Nb8CrRh23 in P4/mmm; r²SCAN; total magnetic moment 2.39 μB/formula unit
zinc thioaluminate in Cm; r²SCAN; total magnetic moment 0.00 μB/formula unit